First-principles data

| Crystal | Symmetry | Theory | Result |
|---|---|---|---|
| Ga5N2PSb2 | R3m, No. 160 | BEEF-vdW | cell volume V (hexagonal axes) 621.9 Å³; number of formula units Z 3 |
| Cr2OSCl2 | Pmm2 | LDA | volume of the unit cell 102.1 Å³; number of formula units Z 1 |
| TiPtGa | P6_3/mmc, No. 194 | r2SCAN | unit cell volume 91.68 Å³; number of formula units Z 2 |
| GaRuO4 | P2/c | r2SCAN | volume of the conventional unit cell (Z = 2) 122.0 Å³ |